{"compound": "MgCd5ZnTe7", "space_group": "R3m, rhombohedral", "method": "PBEsol", "hole mass (harmonic mean over directions) [m_e]": 0.193}
{"compound": "ordered LiSrAs0.75P0.25", "space_group": "Pm, monoclinic", "method": "r2SCAN", "hole mass (harmonic mean over directions) [m_e]": 0.358}
{"compound": "HgZn3SSe3", "space_group": "Cm", "method": "LDA", "hole mass (harmonic mean over directions) [m_e]": 0.178}
{"compound": "LaBrI2", "space_group": "P2_1/m, monoclinic", "method": "r2SCAN+D3(BJ)", "hole mass (harmonic mean over directions) [m_e]": 0.729}
{"compound": "BeP2", "space_group": "P21/c", "system": "+0.5% biaxial strain in the (010) plane", "method": "PBEsol", "hole mass (harmonic mean over directions) [m_e]": 0.416, "energy relative to the unstrained cell [meV/atom]": 0.453, "mean in-plane stress, positive in tension [GPa]": 0.959}
{"compound": "C8H4N2S2", "space_group": "P21/c", "system": "at 6 GPa", "method": "r2SCAN+D4", "hole mass (harmonic mean over directions) [m_e]": 1.620}
{"compound": "KNa2BP2", "space_group": "I4/mmm, tetragonal", "method": "PBEsol", "hole mass (harmonic mean over directions) [m_e]": 0.941}
{"compound": "YZrTaO6", "space_group": "P42nm", "method": "r2SCAN+rVV10", "hole mass (harmonic mean over directions) [m_e]": 2.255}
{"compound": "YGaO3", "space_group": "R-3c, rhombohedral", "method": "MS0", "remark": "doubtful", "hole mass (harmonic mean over directions) [m_e]": 1.649}
{"compound": "ordered In0.4Al0.2Ga0.4P0.8As0.2", "space_group": "Cm, monoclinic", "system": "uniaxially strained by -1.2% along [100]", "method": "PBEsol", "hole mass (harmonic mean over directions) [m_e]": 0.321, "energy relative to the unstrained cell [meV/atom]": 1.234, "uniaxial stress, positive in tension [GPa]": -1.410}
{"compound": "Ba2NCl", "space_group": "R-3m", "method": "AM05", "hole mass (harmonic mean over directions) [m_e]": 1.822}
{"compound": "CaSc2TiO6", "space_group": "R3, rhombohedral", "method": "AM05", "hole mass (harmonic mean over directions) [m_e]": 1.975}